Calculated properties

According to DFT-r2SCAN, BeCs3F5 in I4/mcm has a C11 of 37.0 GPa, a C12 of 20.9 GPa, a C13 of 21.4 GPa, a C33 of 50.3 GPa, a C44 of 13.1 GPa and a C66 of 15.6 GPa.
At the DFT-r2SCAN level, ZnRb2F5 in P4/mmm shows a C11 of 42.0 GPa, a C12 of 6.7 GPa, a C13 of 17.6 GPa, a C33 of 82.9 GPa, a C44 of 15.6 GPa and a C66 of 6.9 GPa.
At the DFT-r2SCAN level, Ni2CuGa in Fm-3m (remark: elastically unstable) shows a C11 of 166 GPa, a C12 of 202 GPa and a C44 of 128 GPa.
At the r²SCAN+rVV10 level, C22H24CuN6O10 in P-1 shows a C24 of 4.1 GPa, a C25 of 4.6 GPa, a C26 of -1.8 GPa, a C34 of 0.8 GPa, a C35 of -1.2 GPa and a C36 of 1.3 GPa.
According to DFT-r2SCAN, Sr3Ni4Ge4 in Immm has a C44 of 34.9 GPa, a C55 of 39.7 GPa and a C66 of 33.4 GPa.
At the DFT-r2SCAN level, Mn8Zr3Sc in Cm shows a C44 of 71.1 GPa, a C55 of 70.3 GPa, a C66 of 69.6 GPa, a C15 of 8.3 GPa, a C25 of -3.2 GPa and a C35 of -0.2 GPa.
According to r²SCAN+rVV10, Y5CsS8 in C2/m has a C44 of 21.9 GPa, a C55 of 22.9 GPa, a C66 of 22.9 GPa, a C15 of 3.7 GPa, a C25 of 6.1 GPa and a C35 of 17.2 GPa.
According to DFT-r2SCAN, CsHS2O7 in P-1 has a C11 of 29.7 GPa, a C12 of 7.4 GPa, a C13 of 8.7 GPa, a C22 of 24.3 GPa, a C23 of 4.5 GPa and a C33 of 16.4 GPa.
According to DFT-r2SCAN, Pb3ZrTi2O9 in Pmm2 has a C44 of 45.1 GPa, a C55 of 34.3 GPa and a C66 of 90.7 GPa.
According to DFT-r2SCAN, Sc2TeO6 in P4_2/mnm has a C11 of 251 GPa, a C12 of 161 GPa, a C13 of 125 GPa, a C33 of 397 GPa, a C44 of 91.5 GPa and a C66 of 187 GPa.
According to r²SCAN+rVV10, C3H8CaNO7P in P2_1 has a C46 of -4.7 GPa.
According to DFT-r2SCAN, Al7AgBa2 in P-4m2 has a C11 of 94.8 GPa, a C12 of 21.9 GPa, a C13 of 42.7 GPa, a C33 of 93.1 GPa, a C44 of 36.0 GPa and a C66 of 33.0 GPa.
According to DFT-r2SCAN, Au2Pd3Mn in Cmmm has a C11 of 198 GPa, a C12 of 118 GPa, a C13 of 154 GPa, a C22 of 200 GPa, a C23 of 148 GPa and a C33 of 199 GPa.
At the DFT-r2SCAN level, CuPd5 in Cmmm shows a C44 of 77.3 GPa, a C55 of 83.3 GPa and a C66 of 76.9 GPa.
According to DFT-r2SCAN, Mn2Pd6Au in Fmmm has a C11 of 197 GPa, a C12 of 149 GPa, a C13 of 123 GPa, a C22 of 197 GPa, a C23 of 152 GPa and a C33 of 200 GPa.
According to DFT-r2SCAN, WSrON2 in Pca2_1 has a C11 of 289 GPa, a C12 of 68.8 GPa, a C13 of 94.2 GPa, a C22 of 321 GPa, a C23 of 95.2 GPa and a C33 of 120 GPa.